Within r2SCAN+rVV10, N2P5Sr12 in C2/m, #12 is found to have a minimum strontium–nitrogen bond distance d_min of 2.58 Å and a minimum strontium–phosphorus bond distance d_min of 3.04 Å.
Within r²SCAN, Sm2CoGe2 in C2/m is found to have a minimum cobalt–germanium bond distance d_min of 2.40 Å and a minimum samarium–germanium bond distance d_min of 2.95 Å.